Computed values

K2TeF6 (P31c) | DFT-r2SCAN | mean Bader effective charge QB of K 0.91 e | mean Bader effective charge QB of Te 2.74 e | mean Bader effective charge QB of F -0.76 e
YNbAsO (P4/nmm) | DFT-r2SCAN | mean Bader effective charge QB of Y 2.13 e | mean Bader effective charge QB of Nb 0.72 e | mean Bader effective charge QB of As -1.43 e | mean Bader effective charge QB of O -1.42 e
Pu2Rh2In (P4/mbm) | DFT-r2SCAN | mean Bader effective charge QB of Pu 1.23 e | mean Bader effective charge QB of Rh -1.14 e | mean Bader effective charge QB of In -0.19 e
CuAu3Zn (C2/c) | DFT-r2SCAN | mean Bader effective charge QB of Cu 0.36 e | mean Bader effective charge QB of Au -0.34 e | mean Bader effective charge QB of Zn 0.67 e
Rb3Y3SnS8 (R-3m) | r2SCAN+rVV10 | mean Bader effective charge QB of Rb 0.82 e | mean Bader effective charge QB of Y 2.04 e | mean Bader effective charge QB of Sn 1.69 e | mean Bader effective charge QB of S -1.28 e
C6H22N2O6P2 (P21/c) | r2SCAN+rVV10 | mean Bader effective charge QB of C 0.12 e | mean Bader effective charge QB of H 0.16 e | mean Bader effective charge QB of P 3.66 e | mean Bader effective charge QB of O -1.52 e | mean Bader effective charge QB of N -1.18 e
In2Se5 (C2/c) | r2SCAN+rVV10 | mean Bader effective charge QB of In 1.12 e | mean Bader effective charge QB of Se -0.45 e
BaMg4Sn2 (P42/mnm) | DFT-r2SCAN | mean Bader effective charge QB of Ba 1.22 e | mean Bader effective charge QB of Mg 1.10 e | mean Bader effective charge QB of Sn -2.81 e
Sc5Co2PdIn2 (P4/mbm) | DFT-r2SCAN | mean Bader effective charge QB of Sc 1.41 e | mean Bader effective charge QB of Co -1.69 e | mean Bader effective charge QB of Pd -1.91 e | mean Bader effective charge QB of In -0.88 e
CrFePd6 (P4/mmm) | DFT-r2SCAN | mean Bader effective charge QB of Cr 1.00 e | mean Bader effective charge QB of Fe 0.86 e | mean Bader effective charge QB of Pd -0.31 e
Sc3PtGa2 (P4/mmm) | DFT-r2SCAN | mean Bader effective charge QB of Sc 1.50 e | mean Bader effective charge QB of Pt -1.90 e | mean Bader effective charge QB of Ga -1.30 e
CoS2 (Pnnm) | DFT-r2SCAN | mean Bader effective charge QB of Co 0.74 e | mean Bader effective charge QB of S -0.37 e
Sr2CoPoO6 (P2_1/c) | r2SCAN+U | mean Bader effective charge QB of Sr 1.63 e | mean Bader effective charge QB of Co 1.48 e | mean Bader effective charge QB of Po 2.90 e | mean Bader effective charge QB of O -1.27 e
YScZr2P4 (P2/m) | DFT-r2SCAN | mean Bader effective charge QB of Y 1.76 e | mean Bader effective charge QB of Sc 1.68 e | mean Bader effective charge QB of Zr 1.82 e | mean Bader effective charge QB of P -1.77 e
2H-GeSi | DFT-r2SCAN | mean Bader effective charge QB of Ge -0.35 e | mean Bader effective charge QB of Si 0.35 e
PuOCl2 (Immm) | r2SCAN+rVV10 | mean Bader effective charge QB of Pu 2.37 e | mean Bader effective charge QB of O -1.07 e | mean Bader effective charge QB of Cl -0.65 e
Na5Ga3F14 (P21/c) | DFT-r2SCAN | mean Bader effective charge QB of Na 0.92 e | mean Bader effective charge QB of Ga 2.20 e | mean Bader effective charge QB of F -0.80 e
Ce2YNi2Si2 (R-3m) | DFT-r2SCAN | mean Bader effective charge QB of Ce 0.81 e | mean Bader effective charge QB of Y 1.74 e | mean Bader effective charge QB of Ni -0.83 e | mean Bader effective charge QB of Si -0.85 e
Mg14CoFeO16 (P4/mmm) | r2SCAN+U | mean Bader effective charge QB of Mg 1.74 e | mean Bader effective charge QB of Co 1.32 e | mean Bader effective charge QB of Fe 1.39 e | mean Bader effective charge QB of O -1.70 e
Zr2SbAs (R3m) | DFT-r2SCAN | mean Bader effective charge QB of Zr 1.53 e | mean Bader effective charge QB of Sb -1.29 e | mean Bader effective charge QB of As -1.76 e
(C8H14N2)Br2 (P-1) | r2SCAN+rVV10 | mean Bader effective charge QB of C 0.04 e | mean Bader effective charge QB of H 0.24 e | mean Bader effective charge QB of N -1.13 e | mean Bader effective charge QB of Br -0.74 e
Sc5Ge2 (C2/c) | DFT-r2SCAN | mean Bader effective charge QB of Sc 1.06 e | mean Bader effective charge QB of Ge -2.65 e
ScRhGa (P-62m) | DFT-r2SCAN | mean Bader effective charge QB of Sc 1.59 e | mean Bader effective charge QB of Rh -1.53 e | mean Bader effective charge QB of Ga -0.06 e
HfNbTe4 (C2/m) | r2SCAN+rVV10 | mean Bader effective charge QB of Hf 1.72 e | mean Bader effective charge QB of Nb 1.28 e | mean Bader effective charge QB of Te -0.75 e
CuZnGaSe3 (Cm) | DFT-r2SCAN | mean Bader effective charge QB of Cu 0.42 e | mean Bader effective charge QB of Zn 0.82 e | mean Bader effective charge QB of Ga 1.07 e | mean Bader effective charge QB of Se -0.77 e
NiGeO3 (Pmma) | r2SCAN+U | mean Bader effective charge QB of Ni 1.37 e | mean Bader effective charge QB of Ge 2.45 e | mean Bader effective charge QB of O -1.27 e
Ra3TiO5 (I4/mcm) | DFT-r2SCAN | mean Bader effective charge QB of Ra 1.59 e | mean Bader effective charge QB of Ti 2.13 e | mean Bader effective charge QB of O -1.38 e
Lu6Mn23 (Fm-3m) | DFT-r2SCAN | mean Bader effective charge QB of Lu 1.27 e | mean Bader effective charge QB of Mn -0.33 e
K2AgI3 (Pnma) | r2SCAN+rVV10 | mean Bader effective charge QB of K 0.84 e | mean Bader effective charge QB of Ag 0.29 e | mean Bader effective charge QB of I -0.66 e
Li2PbCeBr8 (P-1) | r2SCAN+rVV10 | mean Bader effective charge QB of Li 0.90 e | mean Bader effective charge QB of Pb 1.22 e | mean Bader effective charge QB of Ce 2.05 e | mean Bader effective charge QB of Br -0.63 e
Cu5F8 (C2/m) | r2SCAN+U | mean Bader effective charge QB of Cu 1.17 e | mean Bader effective charge QB of F -0.73 e
Ge5Te4S (Imm2) | r2SCAN+rVV10 | mean Bader effective charge QB of Ge 0.48 e | mean Bader effective charge QB of Te -0.39 e | mean Bader effective charge QB of S -0.84 e